Simulation summary

compound; space group; theory; result; experimental value
cubic SiF4; I-43m; DFT-r2SCAN; "crystallographic density Dx 2.23 g/cm³; decomposition energy ΔEd (compound minus competing phases) -3342 meV/atom; crystal binding energy relative to isolated atoms 5.02 eV/atom"; density = 2.18 g/cm³
triclinic Pb2Bi2NiTi3O12; P1; r²SCAN+U; "crystallographic density Dx 7.71 g/cm³; decomposition energy ΔEd (compound minus competing phases) 22 meV/atom"; -